First-principles data

Ti2SiS5 (#166) / r2SCAN+rVV10 / unit cell volume (hexagonal axes, 24 atoms) 465.6 Å³
BiTe2 (#12) / r2SCAN+D3(BJ) / cell volume V (24 atoms) 843.1 Å³ / volume per atom 35.13 Å³
Cu8Ge2As (Immm) / r2SCAN meta-GGA / unit cell volume (22 atoms) 289.7 Å³ / volume per atom 13.17 Å³
AlBN2 (#187) / rev-vdW-DF2 / unit cell volume 148.7 Å³ / number of formula units Z 3
Zn4MgO5 (#166) / DFT (PBEsol) / unit-cell volume (hexagonal axes) 290.2 Å³ / number of formula units Z 3
FeMnCa4N4 (#8) / MACE-MPA-0 (machine-learned potential) (remark: not the ground state) / conventional cell volume (Z = 2) 308.4 Å³
BaPbZr2O6 (P4/mmm) / DFT (PBEsol) (remark: doubtful) / volume of the unit cell 143.6 Å³ / number of atoms in the cell 10
RbY(TeO3)2 (Pnma) / DFT (PBEsol) / unit cell volume 715.6 Å³ / number of formula units Z 4 / volume per atom 17.89 Å³
Be4B (P4/nmm) / HSEsol / cell volume V (10 atoms) 77.50 Å³ / volume per atom 7.750 Å³
V5SiC2 (Immm) / r2SCAN meta-GGA / conventional cell volume 177.1 Å³ / number of atoms in the cell 16
Zn3Li (#194) / PET-OMAD-S (machine-learned potential) / unit-cell volume 108.0 Å³ / number of formula units Z 2 / volume per atom 13.49 Å³
BeNi2Ge2 (#62) / r2SCAN meta-GGA / unit cell volume 239.6 Å³ / number of formula units Z 4
CuTePSe (R3m) / DFT (PBEsol) / unit cell volume (hexagonal axes) 282.0 Å³ / number of atoms in the cell 12
Ba2RaSb2 (#164) / r2SCAN meta-GGA / unit cell volume 230.2 Å³ / number of atoms in the cell 5
AgYCaSSe2 (#63) / DFT (PBEsol) / cell volume V (24 atoms) 537.2 Å³ / volume per atom 22.39 Å³
Na3FrI4 (#65) / DFT (PBEsol) / unit cell volume 632.2 Å³ / number of formula units Z 2 / volume per atom 39.51 Å³
Rb2CuTaS4 (Fddd) / r2SCAN meta-GGA / unit cell volume (Z = 8) 1828 Å³
PbCuY (#194) / HSE12s+SOC / unit cell volume (Z = 2) 136.6 Å³
disodium cyanamide (#43) / r2SCAN+rVV10 / unit cell volume (Z = 8) 567.2 Å³ / volume per atom 14.18 Å³
cesium azide (#12) / r2SCAN+rVV10 / conventional cell volume 159.8 Å³ / number of formula units Z 2 / volume per atom 19.98 Å³
Ru2VGa (Fm-3m) / r2SCAN meta-GGA / cell volume (Z = 4) 213.1 Å³
ordered Zn0.75Cd0.25Se (#38) / r2SCAN meta-GGA / unit-cell volume (16 atoms) 407.4 Å³
CuBaO4 (#2) / HSE06 hybrid DFT / cell volume V 174.0 Å³ / number of atoms in the cell 12 / volume per atom 14.50 Å³
ZnAuNb (#63) / DFT (PBEsol) / unit-cell volume 198.8 Å³ / number of formula units Z 4
Rb16K7CrRh8Cl48 (P1) / r2SCAN meta-GGA / unit-cell volume (Z = 1) 2564 Å³ / volume per atom 32.05 Å³
Ga4P3Bi (I-42m) / DFT-LDA / cell volume V 355.6 Å³ / number of formula units Z 2
Co9Cu5 (Amm2) / MEAM (force field) / unit-cell volume (Z = 2) 321.0 Å³ / volume per atom 11.47 Å³
FeCo (#74) / MACE-MPA-0 (machine-learned potential) / cell volume 185.1 Å³ / number of atoms in the cell 16
LiBSiSe4 (I-4) / DFT (PBEsol) / unit cell volume 299.2 Å³ / number of formula units Z 2 / volume per atom 21.37 Å³
In5AsAlP7 (R3m) / PET-MAD-S 1.6 (machine-learned potential) / conventional cell volume (hexagonal axes) 1026 Å³ / number of formula units Z 3
GaIn5As3PSb2 (#1) / r2SCAN meta-GGA / volume of the unit cell 348.5 Å³ / number of formula units Z 1
molybdenum trioxide (#4) / HSE06+D3 / volume of the conventional unit cell 109.0 Å³ / number of formula units Z 2